Computed values

At the r²SCAN level, AgCu5 in P-62m shows a crystallographic density Dx of 9.436 g/cm^3, an average nearest-neighbor distance of 2.559 angstrom, a unit-cell parameter a of 4.523 angstrom, a unit-cell edge length c of 4.228 angstrom and an average nearest-neighbor distance at the 12-coordinate Ag site of 2.632 angstrom.
According to r²SCAN, RhZrY in #189 has a ⟨q_Bader⟩(Y) of 1.53 e, a ⟨q_Bader⟩(Zr) of 1.03 e and a ⟨q_Bader⟩(Rh) of -2.57 e.
According to mBEEF, Al5CuW2 in #123 has a near-Fermi-level density of states (DOS, window half-width ≈ 0.2 eV) of 0.113 states/eV per atom.
At the r²SCAN level, Zn3AuPd6 in #11 shows a computed energy band gap of 0.0 eV.
At the r²SCAN level, Ti3Pt2Au in P4/mmm shows a Ti–Pt nearest-neighbor distance of 2.77 angstrom and a NN Au–Au separation of 2.84 angstrom.
At the r²SCAN level, NiCu2S3 in #9 shows an average volume per atom of 17 Å3/atom.
At the r²SCAN+rVV10 level, Cu2CdGeTe3S in Cm shows a phonon contribution to the Helmholtz free energy (T = 50 K) of 25 meV atom⁻¹, a phonon contribution to the Helmholtz free energy (T = 100 K) of 19 meV atom⁻¹, a phonon contribution to the Helmholtz free energy (T = 200 K) of -6 meV atom⁻¹, a phonon contribution to the Helmholtz free energy (T = 298 K) of -42 meV atom⁻¹, a phonon contribution to the Helmholtz free energy (T = 600 K) of -196 meV atom⁻¹ and a phonon contribution to the Helmholtz free energy (T = 1000 K) of -460 meV atom⁻¹.
At the r²SCAN+SOC level, MnCd2Rb3Cl9 in #164 shows a magnetocrystalline anisotropy coefficient of 0.0027 MJ/m³ and an E_MCA of 0.0068 meV per magnetic atom.